First-principles data

Ca2Rh3GaSi4 [#115] | r²SCAN | E above hull: 108 meV per atom | crystal binding energy relative to isolated atoms: 4.97 eV/atom | electronic density of states at the Fermi level N(E_F): 0.51 per eV per atom | Sommerfeld parameter γ from the bare DOS at E_F: 11.9 mJ/(mol K²) | crystallographic density D_x: 5.60 g/cm^3
NaLiGa3 [#63] | r²SCAN | E above hull: 47 meV per atom | crystal binding energy relative to isolated atoms: 2.48 eV/atom | electronic density of states at the Fermi level N(E_F): 0.20 per eV per atom | Sommerfeld parameter γ from the bare DOS at E_F: 2.35 mJ/(mol K²) | crystallographic density D_x: 4.35 g/cm^3
VRh3Al2 [#123] | r²SCAN | E above hull: 24 meV per atom | crystal binding energy relative to isolated atoms: 5.60 eV/atom | electronic density of states at the Fermi level N(E_F): 0.36 per eV per atom | Sommerfeld parameter γ from the bare DOS at E_F: 5.10 mJ/(mol K²) | crystallographic density D_x: 8.55 g/cm^3
MgAuAs [#186] | r²SCAN | E above hull: 46 meV per atom | crystal binding energy relative to isolated atoms: 3.11 eV/atom | electronic density of states at the Fermi level N(E_F): 0.06 per eV per atom | Sommerfeld parameter γ from the bare DOS at E_F: 0.39 mJ/(mol K²) | crystallographic density D_x: 7.35 g/cm^3 | ΔE_f with SOC: -0.446 eV/atom
PtAg3Au4 [Immm] | r²SCAN | E above hull: 60 meV per atom | crystal binding energy relative to isolated atoms: 3.51 eV/atom | electronic density of states at the Fermi level N(E_F): 0.26 per eV per atom | Sommerfeld parameter γ from the bare DOS at E_F: 4.80 mJ/(mol K²) | crystallographic density D_x: 15.7 g/cm^3 | ΔE_f with SOC: -0.006 eV/atom
Sr2PtScO6 [#12] | r²SCAN | E above hull: 0.0 meV per atom | crystal binding energy relative to isolated atoms: 5.55 eV/atom | electronic density of states at the Fermi level N(E_F): 0.38 per eV per atom | Sommerfeld parameter γ from the bare DOS at E_F: 8.9 mJ/(mol K²) | crystallographic density D_x: 6.65 g/cm^3 | ΔE_f with SOC: -2.539 eV/atom
SrY5S6 [#12] | r²SCAN | E above hull: 27 meV per atom | crystal binding energy relative to isolated atoms: 5.61 eV/atom | electronic density of states at the Fermi level N(E_F): 0.40 per eV per atom | Sommerfeld parameter γ from the bare DOS at E_F: 11.3 mJ/(mol K²) | crystallographic density D_x: 4.58 g/cm^3
TiRhIrGa [#216] | r²SCAN | E above hull: 57 meV per atom | crystal binding energy relative to isolated atoms: 5.89 eV/atom | electronic density of states at the Fermi level N(E_F): 0.44 per eV per atom | Sommerfeld parameter γ from the bare DOS at E_F: 4.16 mJ/(mol K²) | crystallographic density D_x: 12.02 g/cm^3 | ΔE_f with SOC: -0.855 eV/atom
YZrZn6 [#187] | r²SCAN | E above hull: 57 meV per atom | crystal binding energy relative to isolated atoms: 2.65 eV/atom | electronic density of states at the Fermi level N(E_F): 0.45 per eV per atom | Sommerfeld parameter γ from the bare DOS at E_F: 8.56 mJ/(mol K²) | crystallographic density D_x: 6.97 g/cm^3
ZrTi3 [#63] | r²SCAN | E above hull: 71 meV per atom | crystal binding energy relative to isolated atoms: 4.86 eV/atom | electronic density of states at the Fermi level N(E_F): 0.87 per eV per atom | Sommerfeld parameter γ from the bare DOS at E_F: 8.20 mJ/(mol K²) | crystallographic density D_x: 5.16 g/cm^3
NbFeGa [#74] | r²SCAN | E above hull: 22 meV per atom | crystal binding energy relative to isolated atoms: 4.93 eV/atom | electronic density of states at the Fermi level N(E_F): 0.54 per eV per atom | Sommerfeld parameter γ from the bare DOS at E_F: 3.84 mJ/(mol K²) | crystallographic density D_x: 8.39 g/cm^3
Cu14AuGe [Amm2] | r²SCAN | E above hull: 38 meV per atom | crystal binding energy relative to isolated atoms: 3.84 eV/atom | electronic density of states at the Fermi level N(E_F): 0.33 per eV per atom | Sommerfeld parameter γ from the bare DOS at E_F: 12.5 mJ/(mol K²) | crystallographic density D_x: 9.91 g/cm^3 | ΔE_f with SOC: 0.024 eV/atom
YV6Sn6 [P6/mmm] | r²SCAN | E above hull: 8 meV per atom | crystal binding energy relative to isolated atoms: 4.24 eV/atom | electronic density of states at the Fermi level N(E_F): 0.31 per eV per atom | Sommerfeld parameter γ from the bare DOS at E_F: 9.5 mJ/(mol K²) | crystallographic density D_x: 7.67 g/cm^3 | ΔE_f with SOC: -0.257 eV/atom
Li4MnSc3S8 [#166] | r²SCAN | E above hull: 20 meV per atom | crystal binding energy relative to isolated atoms: 4.62 eV/atom | electronic density of states at the Fermi level N(E_F): 0.13 per eV per atom | Sommerfeld parameter γ from the bare DOS at E_F: 4.8 mJ/(mol K²) | crystallographic density D_x: 2.81 g/cm^3
SrCa4Ag5 [P4/mmm] | r²SCAN | E above hull: 39 meV per atom | crystal binding energy relative to isolated atoms: 2.71 eV/atom | electronic density of states at the Fermi level N(E_F): 0.73 per eV per atom | Sommerfeld parameter γ from the bare DOS at E_F: 17.2 mJ/(mol K²) | crystallographic density D_x: 5.05 g/cm^3
HfRu4Zn2Ge [#123] | r²SCAN | E above hull: 89 meV per atom | crystal binding energy relative to isolated atoms: 5.11 eV/atom | electronic density of states at the Fermi level N(E_F): 0.73 per eV per atom | Sommerfeld parameter γ from the bare DOS at E_F: 13.76 mJ/(mol K²) | crystallographic density D_x: 11.45 g/cm^3 | ΔE_f with SOC: -0.318 eV/atom
Zr6Mn2Pt [#71] | r²SCAN | E above hull: 112 meV per atom | crystal binding energy relative to isolated atoms: 5.37 eV/atom | electronic density of states at the Fermi level N(E_F): 0.92 per eV per atom | Sommerfeld parameter γ from the bare DOS at E_F: 19.53 mJ/(mol K²) | crystallographic density D_x: 7.85 g/cm^3 | ΔE_f with SOC: -0.226 eV/atom
Ti3AuZn2 [#123] | r²SCAN | E above hull: 41 meV per atom | crystal binding energy relative to isolated atoms: 3.72 eV/atom | electronic density of states at the Fermi level N(E_F): 0.52 per eV per atom | Sommerfeld parameter γ from the bare DOS at E_F: 7.38 mJ/(mol K²) | crystallographic density D_x: 8.20 g/cm^3 | ΔE_f with SOC: -0.326 eV/atom
Ag3S2Br2 [C2/m] | r²SCAN | E above hull: 1 meV per atom | crystal binding energy relative to isolated atoms: 2.75 eV/atom | electronic density of states at the Fermi level N(E_F): 0.31 per eV per atom | Sommerfeld parameter γ from the bare DOS at E_F: 5.18 mJ/(mol K²) | crystallographic density D_x: 5.69 g/cm^3
La3Al4 [Immm] | r²SCAN | E above hull: 49 meV per atom | crystal binding energy relative to isolated atoms: 4.19 eV/atom | electronic density of states at the Fermi level N(E_F): 0.61 per eV per atom | Sommerfeld parameter γ from the bare DOS at E_F: 10.01 mJ/(mol K²) | crystallographic density D_x: 4.41 g/cm^3
BaCaPd2Al4 [#38] | r²SCAN | E above hull: 42 meV per atom | crystal binding energy relative to isolated atoms: 3.97 eV/atom | electronic density of states at the Fermi level N(E_F): 0.36 per eV per atom | Sommerfeld parameter γ from the bare DOS at E_F: 6.80 mJ/(mol K²) | crystallographic density D_x: 4.56 g/cm^3
Pd12In3Sb [#123] | r²SCAN | E above hull: 21 meV per atom | crystal binding energy relative to isolated atoms: 4.15 eV/atom | electronic density of states at the Fermi level N(E_F): 0.60 per eV per atom | Sommerfeld parameter γ from the bare DOS at E_F: 22.7 mJ/(mol K²) | crystallographic density D_x: 11.28 g/cm^3 | ΔE_f with SOC: -0.460 eV/atom
Ta2Se8I [#97] | r2SCAN+rVV10 | E above hull: 0.0 meV per atom | crystal binding energy relative to isolated atoms: 4.20 eV/atom | electronic density of states at the Fermi level N(E_F): 0.08 per eV per atom | Sommerfeld parameter γ from the bare DOS at E_F: 2.1 mJ/(mol K²) | crystallographic density D_x: 6.36 g/cm^3 | ΔE_f with SOC: -0.579 eV/atom
FeCoAl [#156] | r²SCAN | E above hull: 81 meV per atom | crystal binding energy relative to isolated atoms: 4.62 eV/atom | electronic density of states at the Fermi level N(E_F): 0.58 per eV per atom | Sommerfeld parameter γ from the bare DOS at E_F: 4.08 mJ/(mol K²) | crystallographic density D_x: 6.75 g/cm^3
CaLa2Pt4Ga3 [P-4m2] | r²SCAN | E above hull: 91 meV per atom | crystal binding energy relative to isolated atoms: 5.13 eV/atom | electronic density of states at the Fermi level N(E_F): 0.66 per eV per atom | Sommerfeld parameter γ from the bare DOS at E_F: 15.5 mJ/(mol K²) | crystallographic density D_x: 10.41 g/cm^3 | ΔE_f with SOC: -0.989 eV/atom
MnZn6 [#166] | r²SCAN | E above hull: 12 meV per atom | crystal binding energy relative to isolated atoms: 1.77 eV/atom | electronic density of states at the Fermi level N(E_F): 0.26 per eV per atom | Sommerfeld parameter γ from the bare DOS at E_F: 4.34 mJ/(mol K²) | crystallographic density D_x: 7.14 g/cm^3
Y2FePt4Si3 [#115] | r²SCAN | E above hull: 12 meV per atom | crystal binding energy relative to isolated atoms: 6.03 eV/atom | electronic density of states at the Fermi level N(E_F): 0.34 per eV per atom | Sommerfeld parameter γ from the bare DOS at E_F: 8.1 mJ/(mol K²) | crystallographic density D_x: 10.59 g/cm^3 | ΔE_f with SOC: -1.060 eV/atom
PdCuAuAl [F-43m] | r²SCAN | E above hull: 38 meV per atom | crystal binding energy relative to isolated atoms: 4.20 eV/atom | electronic density of states at the Fermi level N(E_F): 0.31 per eV per atom | Sommerfeld parameter γ from the bare DOS at E_F: 2.88 mJ/(mol K²) | crystallographic density D_x: 11.43 g/cm^3 | ΔE_f with SOC: -0.463 eV/atom
La2Pd4AuGe3 [#115] | r²SCAN | E above hull: 42 meV per atom | crystal binding energy relative to isolated atoms: 4.75 eV/atom | electronic density of states at the Fermi level N(E_F): 0.58 per eV per atom | Sommerfeld parameter γ from the bare DOS at E_F: 13.6 mJ/(mol K²) | crystallographic density D_x: 9.33 g/cm^3 | ΔE_f with SOC: -0.815 eV/atom
Pa3As4 [#220] | r²SCAN | E above hull: 0.0 meV per atom | crystal binding energy relative to isolated atoms: 5.56 eV/atom | electronic density of states at the Fermi level N(E_F): 1.31 per eV per atom | Sommerfeld parameter γ from the bare DOS at E_F: 21.63 mJ/(mol K²) | crystallographic density D_x: 10.37 g/cm^3 | ΔE_f with SOC: -1.207 eV/atom
Sc5TeSe4 [#71] | r²SCAN | E above hull: 74 meV per atom | crystal binding energy relative to isolated atoms: 4.92 eV/atom | electronic density of states at the Fermi level N(E_F): 0.64 per eV per atom | Sommerfeld parameter γ from the bare DOS at E_F: 15.1 mJ/(mol K²) | crystallographic density D_x: 5.19 g/cm^3 | ΔE_f with SOC: -1.669 eV/atom
Fr3Cu2Cl8 [C2/m] | r2SCAN+rVV10 | E above hull: 58 meV per atom | electronic density of states at the Fermi level N(E_F): 0.22 per eV per atom | Sommerfeld parameter γ from the bare DOS at E_F: 6.8 mJ/(mol K²) | crystallographic density D_x: 4.37 g/cm^3 | ΔE_f with SOC: -1.434 eV/atom